Computed values

At the r²SCAN+rVV10 level, In₃TeBr₇ in Cm, No. 8 shows a monolayer strain on release from the crystal of 0.0 %, a centre-to-centre layer separation in the crystal of 6.37 angstrom and a shortest interlayer contact of 3.76 angstrom.
According to r²SCAN+rVV10, Ni₅AsTe₂ in I4/mmm, No. 139 has a monolayer strain on release from the crystal of -0.3 %, a centre-to-centre layer separation in the crystal of 9.33 angstrom and a shortest interlayer contact of 3.86 angstrom.